Computed values

1. BaPd in Pnma, #62: DFT (r2SCAN) V/N 31 Å³/atom
2. BaSrCaBr6 in P-31c: r2SCAN+rVV10 conduction-band density-of-states effective mass 0.38 m0, N$_c$ at 300 K 5.9e+18 cm^-3, energy difference between the first and second conduction bands 0.58 eV, effective mass (holes) 2.8 m0, density of states effective mass of holes 4.5 m0, hole effective density of states (Nv) at 300 K 2.4e+20 cm^-3
3. Pd$_3$BiSb in C2/m, #12: DFT (r2SCAN) ε$_1$ at 633 nm -7.8, imaginary part of the dielectric function at 633 nm 17
4. Bi3VO7 in P-1: DFT (r2SCAN) shear modulus μ 26.7 GPa, Young's modulus E 64.3 GPa, Poisson's ratio σ 0.20, density 7.63 g/cc, bulk modulus −V(∂P/∂V) 31.3 GPa, universal anisotropy index A^U 0.97
5. Sr$_2$Pt$_4$Si$_2$As in I$\bar{4}$m2, #119: DFT (r2SCAN) elastic constant C$_{11}$ 168 GPa, elastic constant C$_{12}$ 68.5 GPa, elastic constant C$_{13}$ 92.2 GPa, elastic constant C$_{33}$ 191 GPa, elastic constant C$_{44}$ 57.5 GPa, elastic constant C$_{66}$ 23.4 GPa
6. Zr$_2$TiNiSi$_4$ in Pm, #6: DFT (PBEsol) softest optical mode frequency at q = 0 (negative if unstable) 129.4 cm-1, electron-phonon coupling strength λ 0.578, 300 K electron mean free path 3.288 nm
7. Bi12SiO20 in I23: DFT (r2SCAN) (remark: signs depend on the cell's orientation) d$_{14}$ (SHG) 1.23 pm/V
8. Os(0001) bonded to LaAlO$_3$(10$\bar{1}$0): r2SCAN+rVV10 (remark: this method failed a lab check: a work of adhesion's change between two substrates) W$_{sep}$ 1.14 J m⁻², work of adhesion (limited to the metal's work of cohesion) 1.14 J m⁻², angle of contact 133 °
9. Ag$_2$ZnSiTe$_4$ in I$\bar{4}$, #82: hybrid DFT (HSE06) calculated energy band gap 1.6 eV
10. Nb$_6$PtGa in Pm$\bar{3}$, #200: DFT-LDA V/N 16 Å³/atom
11. KAuNpSe$_3$ in Cmcm, #63: r2SCAN+rVV10 energy above hull (E$_{hull}$) 0.0 meV atom⁻¹, energy of cohesion 4.23 eV/atom, density 7.38 g/cc, formation energy E$_f$ calculated with spin–orbit coupling (SOC) -1.257 eV/atom
12. Fe$_3$Co$_4$Zn in P4/mmm, #123: DFT (r2SCAN) spectral extent of optical hyperbolicity 0.00 eV, average imaginary part of the interband relative permittivity (800–2500 nm) 19
13. C$_6$H$_9$NO$_5$S in P2$_1$, #4: r2SCAN+rVV10 shifted to the HSE06 gap absorption threshold for vertical transitions at α = 1 μm⁻¹ 4.94 eV, calculated absorption onset relative to the band gap 0.03 eV, absorption threshold for vertical transitions at α = 10 μm⁻¹ 5.12 eV, 589 nm absorption coefficient due to k-conserving transitions 0.00 per μm, maximum theoretical PV efficiency for a 0.5-micrometer-thick absorber (direct absorption only) 0.0 %
14. Y$_8$GaSe$_4$S$_3$ in R$\bar{3}$m, #166: DFT (r2SCAN) mean net atomic charge of Y from Bader analysis 1.71 e, mean net atomic charge of Ga from Bader analysis -2.25 e, mean net atomic charge of Se from Bader analysis -1.55 e, mean net atomic charge of S from Bader analysis -1.74 e
15. VO$_2$F in Cc, #9: DFT (r2SCAN) electric field gradient V$_{zz}$ at V -3.77 ×10²¹ V/m², V quadrupolar asymmetry parameter η$_Q$ 0.69, magnitude of the V quadrupole coupling constant 4.74 MHz, highest ν$_{NQR}$(V) 0.963 MHz, electric field gradient V$_{zz}$ at F 11.7 ×10²¹ V/m², F quadrupolar asymmetry parameter η$_Q$ 0.15
16. Fr$_2$AlF$_6$ in Fm$\bar{3}$m, #225: hybrid DFT (HSE06) max abs(m) in F atomic spheres 0.16 Bohr magnetons
17. Pu2Ir3Si in R-3m: DFT (r2SCAN) DOS(E$_F$) (with SOC) 0.87 per eV per atom
18. Na$_2$MgSi in P4/nmm, #129: HSE06+D3 V/N 19 Å³/atom
19. Cu$_2$HfI$_6$ in P$\bar{1}$, #2: r2SCAN+rVV10 heat of formation -0.6 eV/atom
20. MgAl$_4$O$_7$ in C2/c, #15: HSEsol calculated minimum direct band gap 6.15 eV, density 3.05 g/cc, E$_{hull}$ (compound itself excluded from the hull) 81 meV atom⁻¹ [lab value: MgAl4O7 (spinel, Fd-3m): density 3.63 g/cm³ (synthetic, alumina-rich)]
21. K$_2$PdSe$_2$ in Immm, #71, evaluated at temperature T = 300 K: r2SCAN+rVV10 v$_{median}$ of heat carriers along the axis of largest κ 2.1 km s⁻¹, τ$_{median}$ of heat carriers along the axis of largest κ 7.0 ps
22. NH4Co(HCO2)Cl2 in C2/c: r2SCAN+U+rVV10 high-frequency edge of the phonon DOS 3431 cm-1, zone-center wavenumber ν$_{LO}$ of the highest longitudinal mode 3431 cm-1, average phonon wavenumber 961 cm-1, equivalent Debye temperature for the first phonon frequency moment 1843 K, widest phononic band gap 1291 cm-1, ZPVE 178.7 meV atom⁻¹
23. Y$_3$CoSn in P2$_1$/m, #11: DFT (r2SCAN) Co local moment 1.41 Bohr magnetons, Sn local moment -0.07 Bohr magnetons
24. V3CrRu4 in Pmmm, 99Ru Mössbauer spectrum: DFT (r2SCAN) ⟨δ⟩ relative to Ru metal 0.05 mm/s